First-principles data

1. hexagonal Mg6NiIn2 intermetallic (P-62m, no. 189): DFT-r2SCAN n(Ni 3d) per atom summed over filled states 9.2, occupied Ni 3d band center relative to the Fermi level -1.54 eV, n(In 5s) per atom summed over filled states 1.6, occupied In 5s band center relative to the Fermi level -5.56 eV, n(In 5p) per atom summed over filled states 3.3, occupied In 5p band center relative to the Fermi level -2.55 eV
2. tetragonal TaPt8 intermetallic (I4/mmm, no. 139): PET-OMat-S (machine-learned potential) lowest optical phonon frequency at Γ (imaginary shown as negative) 89.63 cm⁻¹
3. orthorhombic chromium boride (Cr2B) (Fddd, no. 70), (011) slab: DFT-r2SCAN surface energy σ 3.09 J m⁻²
4. orthorhombic S1 Te2 Zn3 (Cmc21, no. 36): r²SCANh theoretical band-gap energy 2.64 eV
5. tetragonal potassium thallium tantalum selenide (KTl2TaSe4) (I-42m, no. 121), neutral antisite thallium on the tantalum sublattice (Tl_{Ta}), supercell size: 32 atoms, reference: pure elements: DFT-HSE06 (remark: doubtful: it includes the strain energy of another functional's geometry) energy of formation 4.67 eV
6. tetragonal Br1 O1 Pu1 (P4/nmm, no. 129): DFT-r2SCAN shear elastic modulus 22.4 GPa, modulus of elasticity 53.5 GPa, lateral contraction ratio ν 0.19, crystallographic density Dx 8.57 g/cm^3, bulk modulus B 14.7 GPa, elastic anisotropy index Aᵁ 5.8 [lab value: density 9.07 g/cm³ (tetragonal, PbFCl type)]
7. TlAlMo2O8 (P-3m1): DFT-r2SCAN n(Tl 6s) per atom summed over filled states 1.9, centroid of the occupied Tl 6s PDOS (E_VBM = 0) -1.67 eV, n(Tl 6p) per atom summed over filled states 0.4, centroid of the occupied Tl 6p PDOS (E_VBM = 0) -2.42 eV, n(Al 3p) per atom summed over filled states 0.6, centroid of the occupied Al 3p PDOS (E_VBM = 0) -4.41 eV
8. kieserite-type MgSeO4·H2O: DFT-r2SCAN splitting of the top two valence bands 0.07 eV